Simulation summary

When BaHf(BO3)2 (space group R-3c) is calculated with G0W0 with the Bethe-Salpeter equation (from r2SCAN), the calculated G0W0+BSE optical gap is 6.71 eV, the energy of the lowest-lying direct excitonic state at the G₀W₀+BSE level is 6.71 eV and the calculated electron–hole binding energy counted in the optical gap E_opt is 1.04 eV.